cubic Rb$_2$NaBiAt$_6$ [Fm$\bar{3}$m]
functional: r²SCAN+rVV10
formation energy: -0.9 eV per atom

PdAuGa2 [P4/mmm]
functional: HSE06 hybrid DFT
lowest optical phonon at the zone centre (negative if imaginary): 42.86 cm⁻¹

cubic Cs$_3$Re$_4$O$_4$(PO$_4$)$_3$ [P$\bar{4}$3m]
functional: r2SCAN meta-GGA
gap slope with pressure: -10.9 meV/GPa
theoretical gap slope with log volume: 0.72 eV
theoretical least direct gap slope with log volume: 0.56 eV
log moment slope with log volume: 0.04
hydrostatic bulk modulus: 65.8 GPa

monoclinic PuTa$_2$O$_7$ [C2/m]
functional: r²SCAN+U
electrons per atom (filled shells, Pu 6d): 1.2
band centre from the valence band top (filled shells, Pu 6d): -3.50 eV
electrons per atom (filled shells, Pu 5f): 4.7
band centre from the valence band top (filled shells, Pu 5f): -1.25 eV
electrons per atom (filled shells, Ta 5d): 2.3
band centre from the valence band top (filled shells, Ta 5d): -4.16 eV

orthorhombic VMo [Imma]
functional: r2SCAN meta-GGA
colour CIELAB (L*): 82
colour CIELAB (a*): -2
colour CIELAB (b*): 2
colour CIELAB (C*): 3

chalcopyrite copper gallium sulfide [I$\bar{4}$2d], Ti dopant on a Ga site, 10% Ti
functional: HSE06 hybrid DFT
theoretical widest gap near the Fermi level: 2.158 eV
theoretical gap between filled and empty levels: 2.158 eV
net spin moment of the cell: 1 μB
largest spin moment on one atom: 0.832 μB
experimental value: undoped CuGaS2 (chalcopyrite, I-42d): band gap = 2.38 eV (298 K)

monoclinic OsAsP [P2/m]
functional: r²SCAN+rVV10
net magnetic moment: 0.0 μB per atom

monoclinic niobium tetrabromide [C2/m], at 600 K
functional: r²SCAN+rVV10
median speed (heat carriers along the worst direction): 1.0 km/s
median lifetime (heat carriers along the worst direction): 5.4 ps